Simulation summary

r2SCAN+rVV10 run on RbMgBr3 (space group P63/mmc) finished: energy above the convex hull = 0.0 meV/atom, cohesive energy = 3.27 eV/atom, ρ_calc = 3.82 g/cm^3